| crystal | space group | theory | result | observed |
|---|---|---|---|---|
| Li4Cr3VO8 | P2/m | r2SCAN+U | energy above hull (E_hull) 5 meV atom⁻¹; density ρ 4.28 g cm⁻³ | - |
| CeMn2I8 | C2/m | r2SCAN+U+rVV10 | energy above hull (E_hull) 106 meV atom⁻¹; density ρ 4.22 g cm⁻³; ΔE_f with SOC -0.953 eV/atom | - |
| RbKAgBi | Amm2 | r2SCAN+rVV10 | energy above hull (E_hull) 5 meV atom⁻¹; cohesive energy 2.25 eV/atom; density ρ 4.99 g cm⁻³; ΔE_f with SOC -0.375 eV/atom | - |
| Li4P2O7 | P21/c | r2SCAN meta-GGA | energy above hull (E_hull) 0.0 meV atom⁻¹; cohesive energy 5.08 eV/atom; density ρ 2.37 g cm⁻³ | - |
| Li2UO4 | Pnma | r2SCAN meta-GGA | energy above hull (E_hull) 0.0 meV atom⁻¹; cohesive energy 5.77 eV/atom; density ρ 6.44 g cm⁻³; ΔE_f with SOC -2.952 eV/atom | formation enthalpy = -1968.2 kJ/mol (298.15 K, weighted average of two calorimetric cycles, solution calorimetry) |
| C14H16N14Zn | C2/m | r2SCAN+rVV10 | energy above hull (E_hull) 251 meV atom⁻¹; cohesive energy 4.72 eV/atom; density ρ 1.57 g cm⁻³ | - |
| Ta2Ru3Ge2 | R3m | r2SCAN meta-GGA | energy above hull (E_hull) 0.0 meV atom⁻¹; cohesive energy 6.55 eV/atom; density ρ 12.16 g cm⁻³; ΔE_f with SOC -0.470 eV/atom | - |
| YIn(BO3)2 | R-3 | r2SCAN meta-GGA | energy above hull (E_hull) 15 meV atom⁻¹; cohesive energy 6.41 eV/atom; density ρ 4.77 g cm⁻³ | - |
| triclinic (NH4)2Mo4O13 | - | r2SCAN+rVV10 | energy above hull (E_hull) 0.0 meV atom⁻¹; cohesive energy 4.82 eV/atom; density ρ 3.61 g cm⁻³ | - |
| SrCdOSe | P63mc | r2SCAN meta-GGA | energy above hull (E_hull) 3 meV atom⁻¹; cohesive energy 3.93 eV/atom; density ρ 5.30 g cm⁻³ | - |
| FrGdMo2O8 | P-3m1 | r2SCAN+U | energy above hull (E_hull) 29 meV atom⁻¹; density ρ 4.33 g cm⁻³; ΔE_f with SOC -2.487 eV/atom | - |
| BaFeO2Br | C2/m | r2SCAN+U | energy above hull (E_hull) 82 meV atom⁻¹; density ρ 4.71 g cm⁻³ | - |
| CsCe2CuTe4 | Cmcm | r2SCAN+rVV10 | energy above hull (E_hull) 7 meV atom⁻¹; cohesive energy 4.35 eV/atom; density ρ 5.80 g cm⁻³; ΔE_f with SOC -1.393 eV/atom | - |
| CsK4AgP2 | P63/mmc | r2SCAN+rVV10 | energy above hull (E_hull) 8 meV atom⁻¹; cohesive energy 2.23 eV/atom; density ρ 2.84 g cm⁻³ | - |
| C16H11N3 | P-1 | r2SCAN+rVV10 | energy above hull (E_hull) 217 meV atom⁻¹; cohesive energy 5.40 eV/atom; density ρ 1.44 g cm⁻³ | - |
| Na2BaCuF8 | P-1 | r2SCAN meta-GGA | energy above hull (E_hull) 17 meV atom⁻¹; cohesive energy 3.90 eV/atom; density ρ 4.26 g cm⁻³ | - |